Formula & Symmetry & System & Method & Remark & Result \\
\hline
zinc-blende Ge$_{0.5}$Si$_{0.5}$ & F$\bar{4}$3m & Ru replacing Si, under the most favorable growth conditions for the defect & r2SCAN with HSE06 band edges & further charges may be stable & E$_f$(q = 0, E$_F$ = E$_{VBM}$) 2.97 eV; E$_f$(q = -1, E$_F$ = E$_{VBM}$) 3.93 eV; E$_f$(q = -2, E$_F$ = E$_{VBM}$) 5.30 eV \\
SrNb4O11 & P6322 & O vacancy, site 12i at 0.06 0.44 0.65, in the growth that favours it most & r2SCAN with HSE06 band edges & further charges may be stable & E$_f$(q = +2, E$_F$ = E$_{VBM}$) -5.43 eV; E$_f$(q = +1, E$_F$ = E$_{VBM}$) -1.57 eV \\
tetragonal Ba$_2$ScO$_3$F & I4mm & N replacing O, Wyck. 2a, frac. coords. 0 0 0.48, most defect-favoring growth limit & r2SCAN with HSE06 band edges & - & E$_f$(q = +1, E$_F$ = E$_{VBM}$) 0.56 eV; E$_f$(q = 0, E$_F$ = E$_{VBM}$) 1.82 eV; E$_f$(q = -1, E$_F$ = E$_{VBM}$) 4.15 eV \\
kiddcreekite Cu$_6$SnWS$_8$ & - & missing S atom, 16e (0.38, 0.38, 0.38), under optimal growth conditions for forming this defect & r2SCAN with HSE06 band edges & further charges may be stable & E$_f$(q = 0, E$_F$ = E$_{VBM}$) 1.35 eV \\
orthorhombic CsNaTiO$_3$ & Cmcm & O interstitial, under the most favorable growth conditions for the defect & r2SCAN with HSE06 band edges & - & E$_f$(q = +2, E$_F$ = E$_{VBM}$) 1.32 eV; E$_f$(q = +1, E$_F$ = E$_{VBM}$) 1.13 eV; E$_f$(q = 0, E$_F$ = E$_{VBM}$) 2.14 eV; E$_f$(q = -1, E$_F$ = E$_{VBM}$) 5.03 eV; E$_f$(q = -2, E$_F$ = E$_{VBM}$) 8.41 eV \\
orthorhombic TbErAg$_2$Se$_4$ & Cmm2 & Er antisite on the Tb site, under the most favorable growth conditions for the defect & r2SCAN with HSE06 band edges & - & E$_f$(q = 0, E$_F$ = E$_{VBM}$) 0.02 eV \\
tetradymite-type Sb$_2$Te$_2$Se & - & vanadium replacing Sb, under the most favorable growth conditions for the defect & r2SCAN+rVV10 with HSE06 band edges & - & E$_f$(q = +2, E$_F$ = E$_{VBM}$) 1.28 eV; E$_f$(q = +1, E$_F$ = E$_{VBM}$) 0.83 eV; E$_f$(q = 0, E$_F$ = E$_{VBM}$) 0.64 eV; E$_f$(q = -1, E$_F$ = E$_{VBM}$) 0.71 eV \\
tetragonal Ba$_3$Sn$_2$ & P4$_3$2$_1$2 & As replacing Sn, under the most favorable growth conditions for the defect & r2SCAN with HSE06 band edges & further charges may be stable & E$_f$(q = +1, E$_F$ = E$_{VBM}$) 0.44 eV; E$_f$(q = -1, E$_F$ = E$_{VBM}$) 1.87 eV \\
monoclinic ordered AgGaTe$_{0.5}$S$_{1.5}$ & C2 & Si replacing Ga, under the most favorable growth conditions for the defect & r2SCAN with HSE06 band edges & - & E$_f$(q = +1, E$_F$ = E$_{VBM}$) -0.42 eV; E$_f$(q = 0, E$_F$ = E$_{VBM}$) 1.48 eV; E$_f$(q = -1, E$_F$ = E$_{VBM}$) 3.38 eV \\
orthorhombic ordered Hg$_{0.5}$Cd$_{0.5}$S & Pna2$_1$ & La replacing Hg, under the most favorable growth conditions for the defect & r2SCAN+rVV10 with HSE06 band edges & - & E$_f$(q = +1, E$_F$ = E$_{VBM}$) 0.10 eV; E$_f$(q = 0, E$_F$ = E$_{VBM}$) 1.41 eV \\
orthorhombic LaSi$_2$P$_6$ & Cmc2$_1$ & As replacing P, 8b (0.21 0.12 0.04), allowed μ$_i$ giving the lowest defect E$_{form}$ & r2SCAN with HSE06 band edges & further charges may be stable & E$_f$(q = 0, E$_F$ = E$_{VBM}$) -0.04 eV \\
tetragonal SrLa$_2$S$_2$F$_4$ & I4/mmm & interstitial H, under the most favorable growth conditions for the defect & r2SCAN with HSE06 band edges & - & E$_f$(q = -1, E$_F$ = E$_{VBM}$) 3.70 eV \\
monoclinic KAgHfTe$_2$Se & P2$_1$/m & N replacing Se, under the most favorable growth conditions for the defect & r2SCAN+rVV10 with HSE06 band edges & - & E$_f$(q = 0, E$_F$ = E$_{VBM}$) 0.87 eV; E$_f$(q = -1, E$_F$ = E$_{VBM}$) 0.89 eV \\
Ba3Al2F12 & Pnnm & interstitial F, in the growth that favours it most & r2SCAN with HSE06 band edges & - & E$_f$(q = +1, E$_F$ = E$_{VBM}$) 0.22 eV; E$_f$(q = 0, E$_F$ = E$_{VBM}$) 1.66 eV; E$_f$(q = -1, E$_F$ = E$_{VBM}$) 4.17 eV \\
tetragonal Zn$_2$OS & I$\bar{4}$2d & S interstitial, under the most favorable growth conditions for the defect & r2SCAN with HSE06 band edges & - & E$_f$(q = +4, E$_F$ = E$_{VBM}$) 2.02 eV; E$_f$(q = +3, E$_F$ = E$_{VBM}$) 1.99 eV; E$_f$(q = +2, E$_F$ = E$_{VBM}$) 1.44 eV; E$_f$(q = +1, E$_F$ = E$_{VBM}$) 2.08 eV; E$_f$(q = 0, E$_F$ = E$_{VBM}$) 2.79 eV \\
monoclinic BiSb$_3$Te$_6$ & Cm & Sb antisite on the Bi site, under the most favorable growth conditions for the defect & r2SCAN+rVV10 with HSE06 band edges & - & E$_f$(q = 0, E$_F$ = E$_{VBM}$) -0.06 eV \\
AgBiSCl2 & Cmcm & interstitial H, in the growth that favours it most & r2SCAN with HSE06 band edges & - & E$_f$(q = +1, E$_F$ = E$_{VBM}$) 0.19 eV; E$_f$(q = 0, E$_F$ = E$_{VBM}$) 1.63 eV; E$_f$(q = -1, E$_F$ = E$_{VBM}$) 3.30 eV \\
trigonal Ca$_3$Cu$_2$Zn$_2$As$_4$ & P$\bar{3}$m1 & O replacing As, 2d position, fractional coordinates 1/3, 2/3, 0.39, growth conditions that best promote this defect & r2SCAN with HSE06 band edges & further charges may be stable & E$_f$(q = 0, E$_F$ = E$_{VBM}$) 2.49 eV; E$_f$(q = -1, E$_F$ = E$_{VBM}$) 2.50 eV \\
tetragonal ordered ZnTe$_{0.2}$Se$_{0.8}$ & I$\bar{4}$m2 & F replacing Se, Wyckoff position 4f (0, 0.5, 0.05), growth conditions most favorable for the defect & r2SCAN with HSE06 band edges & - & E$_f$(q = +1, E$_F$ = E$_{VBM}$) 0.17 eV; E$_f$(q = -1, E$_F$ = E$_{VBM}$) 3.38 eV \\
Cu2CdGeSeS3 & Cm & Ge vacancy, in the growth that favours it most & r2SCAN with HSE06 band edges & - & E$_f$(q = +2, E$_F$ = E$_{VBM}$) 2.69 eV; E$_f$(q = +1, E$_F$ = E$_{VBM}$) 3.15 eV; E$_f$(q = -2, E$_F$ = E$_{VBM}$) 5.72 eV \\
trigonal BaNbSbO$_6$ & P$\bar{3}$1c & N replacing O, under the most favorable growth conditions for the defect & r2SCAN with HSE06 band edges & - & E$_f$(q = +1, E$_F$ = E$_{VBM}$) 1.96 eV; E$_f$(q = 0, E$_F$ = E$_{VBM}$) 3.82 eV; E$_f$(q = -1, E$_F$ = E$_{VBM}$) 5.98 eV \\
monoclinic Sr$_3$ScP$_3$ & P2$_1$/c & Mg replacing Sc, under the most favorable growth conditions for the defect & r2SCAN+rVV10 with HSE06 band edges & - & E$_f$(q = +3, E$_F$ = E$_{VBM}$) 0.22 eV; E$_f$(q = +2, E$_F$ = E$_{VBM}$) 1.06 eV; E$_f$(q = +1, E$_F$ = E$_{VBM}$) 1.08 eV; E$_f$(q = 0, E$_F$ = E$_{VBM}$) 1.13 eV; E$_f$(q = -1, E$_F$ = E$_{VBM}$) 1.71 eV \\
SnS2 & R-3m & Sb on Sn's site, site 3a at 0 0 0, in the growth that favours it most & r2SCAN+rVV10 with HSE06 band edges & - & E$_f$(q = +1, E$_F$ = E$_{VBM}$) -0.95 eV; E$_f$(q = 0, E$_F$ = E$_{VBM}$) 0.49 eV; E$_f$(q = -1, E$_F$ = E$_{VBM}$) 2.36 eV \\
2H-CuInO2 & P63/mmc & N on O's site, in the growth that favours it most & r2SCAN with HSE06 band edges & further charges may be stable & E$_f$(q = 0, E$_F$ = E$_{VBM}$) 3.76 eV; E$_f$(q = -1, E$_F$ = E$_{VBM}$) 4.40 eV \\